Simulation summary

With r2SCAN meta-GGA, we obtain for CuAu$_{8}$Ga$_{2}$ in C2/m a R at λ = 450 nm of 53 %, a R at λ = 550 nm of 63 %, a R at λ = 633 nm of 69 % and a R at λ = 650 nm of 69 %.

With r2SCAN+rVV10, we obtain for Ba3As2O in Pbam a Ba 5p electron count per atom (filled states) of 5.9, a barium 5p band centre (filled states only, valence band top at zero) of -13.32 eV, an As 4s electron count per atom (filled states) of 1.8, an arsenic 4s band centre (filled states only, valence band top at zero) of -10.04 eV, an As 4p electron count per atom (filled states) of 4.4 and an arsenic 4p band centre (filled states only, valence band top at zero) of -2.01 eV.

With r2SCAN meta-GGA, we obtain for ThInH in Cmcm a density of states at the Fermi level of 0.30 per eV per atom.

With DFT (PBEsol), we obtain for RuNi in Pmmn a density ρ of 11.09 g/cm^3, an average nearest-neighbor distance of 2.481 angstrom, a unit-cell parameter a of 2.617 angstrom, a lattice parameter b of 3.607 angstrom, a cell parameter along the c axis of 5.069 angstrom and a mean bond length between the Ni site and its 12 nearest neighbours of 2.559 angstrom.

Calculations on Hf2Ni6Al in P-3m1 with r2SCAN meta-GGA yield an interband contribution to ε$_{2}$ at 3 eV of 13 and an interband contribution to ε$_{2}$ at 5 eV of 7.2.

With r2SCAN meta-GGA, we obtain for LaMgPt$_{2}$Ge$_{2}$ in P$\bar{3}$m1 a Bader partial charge averaged over La sites of 1.65 e, a Bader partial charge averaged over Mg sites of 1.64 e, a Bader partial charge averaged over Pt sites of -1.50 e and a Bader partial charge averaged over Ge sites of -0.15 e.

Calculations on Cu on Ga's site in Zn2GaPN4 in I-4 with the study of a defect (r2SCAN, against HSE06's band edges) yield a defect formation energy for a midgap Fermi level, minimized over the allowed atomic chemical potentials of 3.51 eV.

Calculations on TiAuSn in P6$_{3}$mc with r2SCAN meta-GGA yield a Bader partial charge averaged over Ti sites of 1.24 e, a Bader partial charge averaged over Au sites of -1.32 e and a Bader partial charge averaged over Sn sites of 0.09 e.

With r2SCAN meta-GGA, we obtain for AgMgAsO$_{4}$ in I$\bar{4}$ (at a temperature of 300 K) a frequency at which the normalised accumulated lattice thermal conductivity reaches 50% of 35 cm^-1 and a frequency at which the normalised accumulated lattice thermal conductivity reaches 90% of 244 cm^-1.

Calculations on K3ScBr6 in C2/m with r2SCAN meta-GGA yield a lowest zone-centre optic mode frequency (negative when imaginary) of 13.58 cm^-1, a direction-averaged optical dielectric constant of 2.817 and a directionally averaged long-wavelength refractive index of 1.678.

With HSE06 + SOC, we obtain for free holes in Au$_{2}$B$_{2}$SeS$_{3}$ in C2 a thermoelectric power at 600 K and a carrier density of 1e+18 cm⁻³ of 559 uV/K, a thermoelectric power at 600 K and a carrier density of 1e+19 cm⁻³ of 364 uV/K, a thermoelectric power at 600 K and a carrier density of 1e+20 cm⁻³ of 197 uV/K and a thermoelectric power at 600 K and a carrier density of 1e+21 cm⁻³ of 108 uV/K.

With r2SCAN meta-GGA, we obtain for Ca$_{6}$Pd$_{5}$Sn in Immm a D(E$_{F}$) with spin-orbit interaction of 0.41 per eV per atom.